With r2SCAN, we obtain for B4 Mo1 Os3 in #187 a magnetic moment of 0.00 μB per formula unit.